| Compound | Space group | Case | Theory | Result |
|---|---|---|---|---|
| Sc3Pd2Al4 | C2/m | - | DFT-r2SCAN | field gradient Vzz (Pd) 4.85 ×10²¹ V/m²; field gradient's asymmetry (Pd) 0.48; quadrupole coupling size (Pd) 77.4 MHz; highest NQR line (Pd) 22.3 MHz |
| Ga5As3S3 | Pmm2 | Si on Ga's site, site 2g at 0 0.35 0.03, in the growth that favours it most | r2SCAN with HSE06 band edges | formation energy with Fermi level at valence band top (charge +1) -0.11 eV; formation energy with Fermi level at valence band top (charge -1) 2.98 eV |
| SrAl3 | P63/mmc | - | DFT-r2SCAN | width of hyperbolic range 0.00 eV; mean interband ε2 from 800 to 2500 nm 61 |
| NbNiRuZn | I-4m2 | - | DFT-r2SCAN | electrons per atom (filled shells, Zn 3d) 9.9; band centre from the Fermi level (filled shells, Zn 3d) -7.33 eV |
| NaGaGe2O6 | C2/c | - | DFT-r2SCAN | distance to the next valence band 0.01 eV |
| weberite-type La3TaO7 | - | - | B3LYP | volume 15 Å³/atom |
| TiMnRhPt | F-43m | - | DFT-r2SCAN | magnetisation 1.05 T; spin polarisation at Fermi level -1 % |
| Rb2AgCuBr4Cl2 | I4/mmm | - | r2SCAN+rVV10 | nearest neighbours (Ag–Cl) 2.44 Å; nearest neighbours (Cu–Br) 2.44 Å; nearest neighbours (Rb–Br) 3.63 Å |